Calculated properties

lithium iron palladium oxide Li4FePdO6 (C2, monoclinic) / r2SCAN+U shifted to the HSE06 gap / refractive index n (λ → ∞): 2.58 / optical dielectric constant: 6.65 / real part of the complex refractive index at 589 nm: 2.60 / optical anisotropy Δn in the long-wavelength limit: 0.215 / optical birefringence at 589 nm: 0.729 / photon energy hν at the 1 per micron onset of direct absorption: 1.44 eV
2H-LaBr2 (P63/mmc) / r2SCAN+rVV10 shifted to the HSE06 gap / refractive index n (λ → ∞): 2.34 / optical dielectric constant: 5.46 / real part of the complex refractive index at 589 nm: 3.47 / optical anisotropy Δn in the long-wavelength limit: 0.419 / optical birefringence at 589 nm: 1.655 / photon energy hν at the 1 per micron onset of direct absorption: 1.74 eV
C13H16BF2NO3 (P1, triclinic) / r2SCAN+rVV10 shifted to the HSE06 gap / refractive index n (λ → ∞): 1.73 / optical dielectric constant: 2.99 / real part of the complex refractive index at 589 nm: 1.82 / optical anisotropy Δn in the long-wavelength limit: 0.349 / optical birefringence at 589 nm: 0.466 / Abbe no.: 8.9
C8H12CuN6O6 (P-1, triclinic) / r2SCAN+rVV10 shifted to the HSE06 gap / refractive index n (λ → ∞): 1.74 / optical dielectric constant: 3.03 / real part of the complex refractive index at 589 nm: 1.79 / optical anisotropy Δn in the long-wavelength limit: 0.451 / optical birefringence at 589 nm: 0.506 / Abbe no.: 19
praseodymium tantalum oxide Pr5Ta2O12 (C2/m, monoclinic) / r2SCAN shifted to the HSE06 gap / refractive index n (λ → ∞): 2.17 / optical dielectric constant: 4.71 / real part of the complex refractive index at 589 nm: 1.89 / optical anisotropy Δn in the long-wavelength limit: 0.324 / optical birefringence at 589 nm: 0.458 / photon energy hν at the 1 per micron onset of direct absorption: 1.69 eV
potassium tetrafluoromanganate(III) (P2_1/c, monoclinic) / r2SCAN+U shifted to the HSE06 gap / refractive index n (λ → ∞): 1.53 / optical dielectric constant: 2.36 / real part of the complex refractive index at 589 nm: 1.56 / optical anisotropy Δn in the long-wavelength limit: 0.039 / optical birefringence at 589 nm: 0.033 / Abbe no.: 26
KBaBi intermetallic (P6_3/mmc, hexagonal) / r2SCAN+rVV10 shifted to the HSE06 gap / refractive index n (λ → ∞): 3.08 / optical dielectric constant: 9.46 / real part of the complex refractive index at 589 nm: 3.75 / optical anisotropy Δn in the long-wavelength limit: 0.112 / optical birefringence at 589 nm: 0.033 / photon energy hν at the 1 per micron onset of direct absorption: 1.14 eV
Pr2(C2O4)(HPO3)2·4H2O (P-1) / r2SCAN shifted to the HSE06 gap / refractive index n (λ → ∞): 1.58 / optical dielectric constant: 2.51 / real part of the complex refractive index at 589 nm: 1.60 / optical anisotropy Δn in the long-wavelength limit: 0.100 / optical birefringence at 589 nm: 0.106 / Abbe no.: 61
K2EuP4O12 (I-4, tetragonal) / r2SCAN shifted to the HSE06 gap / refractive index n (λ → ∞): 1.55 / optical dielectric constant: 2.41 / real part of the complex refractive index at 589 nm: 1.56 / optical anisotropy Δn in the long-wavelength limit: 0.010 / optical birefringence at 589 nm: 0.010 / Abbe no.: 56
NbO2I (Pnma, orthorhombic) / r2SCAN+rVV10 shifted to the HSE06 gap / refractive index n (λ → ∞): 2.52 / optical dielectric constant: 6.34 / real part of the complex refractive index at 589 nm: 2.87 / optical anisotropy Δn in the long-wavelength limit: 0.115 / optical birefringence at 589 nm: 0.243 / photon energy hν at the 1 per micron onset of direct absorption: 1.92 eV
beta-aluminum titanate / r2SCAN shifted to the HSE06 gap / refractive index n (λ → ∞): 1.91 / optical dielectric constant: 3.66 / real part of the complex refractive index at 589 nm: 1.95 / optical anisotropy Δn in the long-wavelength limit: 0.102 / optical birefringence at 589 nm: 0.110 / Abbe no.: 34 [experiment: refractive index = 2.04 (orthorhombic, at 589 nm, greatest principal value)]
C10H12ClN3O (P-1, triclinic) / r2SCAN+rVV10 shifted to the HSE06 gap / refractive index n (λ → ∞): 1.77 / optical dielectric constant: 3.14 / real part of the complex refractive index at 589 nm: 1.82 / optical anisotropy Δn in the long-wavelength limit: 0.374 / optical birefringence at 589 nm: 0.425 / Abbe no.: 23
PbGaIO6 (P312, trigonal) / r2SCAN shifted to the HSE06 gap / refractive index n (λ → ∞): 2.01 / optical dielectric constant: 4.03 / real part of the complex refractive index at 589 nm: 2.07 / optical anisotropy Δn in the long-wavelength limit: 0.024 / optical birefringence at 589 nm: 0.036 / Abbe no.: 22
LiSr2C3H (P4/mbm, tetragonal) / r2SCAN shifted to the HSE06 gap / refractive index n (λ → ∞): 2.46 / optical dielectric constant: 6.07 / real part of the complex refractive index at 589 nm: 2.80 / optical anisotropy Δn in the long-wavelength limit: 0.304 / optical birefringence at 589 nm: 0.414 / photon energy hν at the 1 per micron onset of direct absorption: 2.37 eV
rubidium thallium sulfide Rb2Tl2S3 (C2/m, monoclinic) / r2SCAN+rVV10 shifted to the HSE06 gap / refractive index n (λ → ∞): 3.03 / optical dielectric constant: 9.18 / optical anisotropy Δn in the long-wavelength limit: 2.084 / optical birefringence at 589 nm: 0.970 / photon energy hν at the 1 per micron onset of direct absorption: 1.21 eV / computed blueshift of the absorption onset from the bandgap: 0.26 eV
Pb2B2O5 (P1, triclinic) / r2SCAN shifted to the HSE06 gap / refractive index n (λ → ∞): 2.04 / optical dielectric constant: 4.14 / real part of the complex refractive index at 589 nm: 2.10 / optical anisotropy Δn in the long-wavelength limit: 0.050 / optical birefringence at 589 nm: 0.055 / Abbe no.: 23